Within r2SCAN+U, orthorhombic FrTiVF6 (Imma) is found to have a m*_h,a of 2.2 m₀, an effective mass of holes in the c direction of 15 m₀ and a b-axis hole effective mass of 29 m₀.
Within r2SCAN, ZnGeO3 (Amm2) is found to have an atomic volume of 14.2 A^3/atom.
Within r2SCAN, tetragonal Mo2Ir3Zn (P4/mmm) is found to have a reflectivity at 450 nm of 63 %, a reflectivity at 550 nm of 63 %, a reflectivity at 633 nm of 62 % and a reflectivity at 650 nm of 61 %.
Within r2SCAN, hexagonal MnCoAs (P-62m) is found to have a shear modulus G of 62.5 GPa, an E of 162 GPa, a Poisson's ratio of 0.30, a crystal density of 7.95 g/cm³, a K of 133 GPa and a Ranganathan–Ostoja-Starzewski anisotropy index of 0.09.
Within r2SCAN, Y4Ni3Ag (Pmm2) is found to have a ħω_p of 3.97 eV, a root-mean-square Fermi velocity of 4.29 ×10⁵ m/s, a ρλ of 14.2 ×10⁻¹⁶ Ω m², a minimum unscreened plasma frequency of 2.56 eV, a largest intraband plasma frequency of 4.80 eV and a resistivity–mean free path product along the best axis of 9.81 ×10⁻¹⁶ Ω m².
Within r2SCAN+rVV10 with HSE06 band edges, P-4m2 Si3Ge(112) [diamond structure (110)] on Fd-3m Ge(110) (remark: not checked against measurements) is found to have a VBO (film − the substrate) of -0.67 eV and a CBO (film − the substrate) of -0.52 eV.
Within r2SCAN shifted to the HSE06 gap, orthorhombic IrS2 (Pnma) is found to have a calculated offset of the absorption onset above the band gap of 0.22 eV, a direct optical absorption onset E_onset at 10 μm⁻¹ of 2.02 eV, a direct absorption coefficient at 589 nm of 12 per μm and an ideal PCE at 0.5 μm absorber thickness (direct transitions only) of 26.9 %.
Within a dielectric-dependent hybrid + spin-orbit coupling, the β-Ga1.5In0.5O3–β-AlGa0.5In0.5O3 heterointerface, (001) orientation, at the in-plane lattice constant of β-Ga1.5In0.5O3 (remark: this method failed a lab check: barrier for holes) is found to have a VBO (first layer − the second layer) of 0.212 eV.
corundum-type Ti2O3 was studied in r2SCAN+D3, where its total magnetic moment per atom equals 0.00 μB per atom.
Within HISS, the orthorhombic NbW4Mo(010) surface (Cmm2) (13.4 Å thick layer) is found to have a calculated energy gap of 0.00 eV.
Within BLYP, monoclinic AlI3 (P2_1/c) (remark: it relaxed far from the starting structure) is found to have a formation energy of -0.83 eV atom⁻¹. In the lab, it shows a formation enthalpy of -314.6 kJ/mol (298.15 K).
The Pd–Sn antisite pair in orthorhombic YPdSn (Pnma) (charge: 0) was studied in r2SCAN, where its E_f (close antisite pair) equals 1.71 eV.
Within r2SCAN, hexagonal Zr6AuSn2 (P-62m) is found to have a calculated band gap including spin-orbit coupling of 0.00 eV.
Within r2SCAN, monoclinic NaBeH3 (P2_1/c) is found to have a CBM effective mass of 1.10 m₀.
Within r2SCAN, hexagonal Be3Al2Si6O18 (P6/mcc) is found to have an averaged Be self-IFC of 236 N/m, an averaged Al self-IFC of 313 N/m, an averaged Si self-IFC of 804 N/m and an averaged O self-IFC of 389 N/m.
orthorhombic ordered K0.75Li0.25Ge (Pnma) (start: r²SCAN) was studied in G0W0@r2SCAN, where its G0W0-corrected r2SCAN minimum direct band gap equals 2.14 eV and its direct QP gap minus fundamental QP gap (G_0W_0 from r2SCAN) equals 0.00 eV.
Within r2SCAN, orthorhombic MgVO(AsO4) (P2_12_12_1) is found to have an electric field gradient V_zz at Mg of -3.51 ×10²¹ V/m², an EFG asymmetry (Mg) of 0.55, a size of the Mg NMR quadrupolar coupling C_Q of 16.9 MHz, a highest Mg NQR frequency of 4.81 MHz, an electric field gradient V_zz at V of 9.80 ×10²¹ V/m² and an EFG asymmetry (V) of 0.30.
triclinic C28H26FeN4O18 (P-1) was studied in r2SCAN+rVV10, where its on-site magnetic moment m_Fe equals 3.78 Bohr magnetons.
Within Meep, on r2SCAN, tetragonal TbFe2Ge2 (I4/mmm) is found to have a wire-grid polarizer extinction ratio at 365 nm of 24.1 dB and a TM transmittance of the wire-grid polarizer at 365 nm of 66 %.
Within r2SCAN + spin-orbit coupling, electrons as charge carriers in monoclinic V2MoO8 (C2/m) (remark: The undoped crystal's own electrons and holes change the coefficient by 10 μV/K or more up to 10¹⁹ per cm³ at 300 K, up to 10¹⁹ at 600 K and up to 10²⁰ at 900 K, and the second set's often at heavier doping and lower temperature too. Those values hang on the gap, and on giving electrons and holes the same relaxation time. r2SCAN usually makes a gap too narrow) is found to have a peak thermoelectric power factor per relaxation time at 600 K for a thermopower magnitude of 100 μV/K or more of 7.9 ×10¹⁰ W/(m K² s).
Within r2SCAN, monoclinic Rb3InSi5O12(OH)2 (Cc) is found to have a distance to the convex hull of 0.0 meV/atom, an atomisation energy per atom of 5.46 eV atom⁻¹ and a crystal density of 3.43 g/cm³.
Within r2SCAN, the monoclinic Ca2Ir2Si(110) surface (C2/c) (top layer Ca, then Ir) is found to have a shift of the outer Ca atoms toward the vacuum, relative to the slab midplane of -0.15 Å.
Within r2SCAN, from the optical spectrum, orthorhombic Mn3Sn2 (Pnma) is found to have a plasma frequency of the conduction electrons of 3.45 eV.
Tl4AtCl3 (Cmmm) was studied in r2SCAN+rVV10, where its CBM effective mass equals 0.37 m₀.